DFT results

C26H38Cl2N2O4Ru2 (space group P-1) / r2SCAN+rVV10 / hole mass (at 6° from the normal to the bc plane) 32 m_e
BaCrF6 (space group C2/m, no. 12) / r2SCAN+U / magnetisation 0.21 T
TlInUCl6 (space group P-31c, no. 163) / r2SCAN+U / electrons per atom (filled shells, U 6d) 2.1 / electrons per atom (filled shells, U 5f) 2.7 / band centre from the valence band top (filled shells, U 5f) -1.14 eV / electrons per atom (filled shells, Cl 3p) 5.3 / band centre from the valence band top (filled shells, Cl 3p) -2.85 eV
V5RhGa2 (space group P-4m2, no. 115) / DFT-PBEsol / volume 13.1 Å³ per atom
Au2InGa2 (space group P63/mmc, no. 194) / DFT (r2SCAN) / volume 20.2 Å³ per atom
KAgCoBr4 (space group I-4, no. 82) / r2SCAN+U+rVV10 / mean spins with what they induce (Co) 3 μB
MgGaRhO4 (space group Imma), electrons / HSE06 + spin-orbit coupling / Seebeck coefficient at 300 K (doping 1e+18 per cm³) -412 μV/K / Seebeck coefficient at 300 K (doping 1e+19 per cm³) -221 μV/K / Seebeck coefficient at 300 K (doping 1e+20 per cm³) -74 μV/K / Seebeck coefficient at 300 K (doping 1e+21 per cm³) -50 μV/K
NaMn2CrF8 (space group Cmmm, no. 65) / r2SCAN+U / electron mass (along b) 1.1 m_e / electron mass (along a) 4.3 m_e / electron mass (along c) 10 m_e
W2GeC (space group P63/mmc, no. 194) / PET-OMat-S (machine-learned potential) / lowest optical phonon at the zone centre (negative if imaginary) 51.93 cm⁻¹
K3Na3VCl8 (space group R-3m, no. 166) / r2SCAN + spin-orbit coupling / orbital moments (spins along c, V) -0.025 μB / orbital moments (spins along a, V) -0.024 μB
SrPd2In2 (space group P4/nmm) / DFT (r2SCAN) / field gradient Vzz (Sr) 0.27 ×10²¹ V/m² / field gradient's asymmetry (Sr) 0.00 / quadrupole coupling size (Sr) 1.97 MHz / highest NQR line (Sr) 0.328 MHz
La5Cu2Ga5 (space group C2/m, no. 12) / DFT (r2SCAN) / electrons per atom (filled shells, Ga 4s) 1.2 / band centre from the Fermi level (filled shells, Ga 4s) -6.00 eV / electrons per atom (filled shells, Ga 4p) 2.2 / band centre from the Fermi level (filled shells, Ga 4p) -1.50 eV
Na4CuAgAs2 (space group C2/m, no. 12) / DFT (r2SCAN) / nearest neighbours (Cu–As) 2.33 Å / nearest neighbours (Ag–As) 2.53 Å / nearest neighbours (Na–As) 3.01 Å
LaHf3 (space group Cmmm, no. 65) / MACE-MPA-0 (machine-learned potential) / volume 24.9 Å³ per atom
Nb2VC2 (space group C2/m, no. 12) / DFT (r2SCAN) / formation energy -0.61 eV per atom
BaIr2Zn (space group R3m, no. 160), 193Ir Mössbauer spectrum / DFT (r2SCAN) / mean isomer shift against Ir metal 1.25 mm/s
Cs2NaTiF6 (space group C2/m) / r2SCAN+U (remark: has imaginary modes) / most imaginary phonon frequency -103 cm-1 / highest phonon frequency 553 cm-1 / highest longitudinal phonon frequency at gamma 553 cm-1
GdZnSn (space group P63/mmc), (10-12) surface / DFT (r2SCAN) / surface energy 1.21 J/m²
Pd4Pt2Ag (space group R-3m, no. 166) / DFT (r2SCAN) (remark: metallic, and in good metals electrons carry most of the heat) / bulk over shear modulus 3.36 / longitudinal sound speed 4.31 km/s / transverse sound speed 1.99 km/s / mean sound speed 2.24 km/s / Debye temperature 269 K / minimum lattice thermal conductivity 0.75 W/(m K)
K3LiP2O7 (space group C2221, no. 20), hole-type charge carriers / HSE06 + spin-orbit coupling (remark: The holes are so heavy that they may hop rather than move in bands, which the calculation assumes) / highest power factor over relaxation time (300 K) 6.0 ×10¹⁰ W/(m K² s) / highest power factor over relaxation time (600 K) 5.7 ×10¹⁰ W/(m K² s) / highest power factor over relaxation time (900 K) 4.9 ×10¹⁰ W/(m K² s)
Y10NiAl3 (space group P63/mmc, no. 194) / DFT (r2SCAN) / nearest neighbours (Y–Ni) 2.75 Å / nearest neighbours (Y–Al) 3.07 Å
Fe4SnP12 (space group Im-3, no. 204) / DFT (r2SCAN) / formation energy -0.24 eV per atom
film of Zr on GaN(0001) / r2SCAN with HSE06 band edges (remark: this method failed its lab check) / electron barrier 2.29 eV / hole barrier 0.87 eV
Fe3GaSi2 (space group P6/mmm, no. 191), -1.6% biaxial strain in the (0001) plane / PBEsol+DMFT / largest lasting moment of a d shell in the paramagnet 1.036 μB / largest instantaneous moment of a d shell 1.913 μB / mass enhancement of the quasiparticles 2.681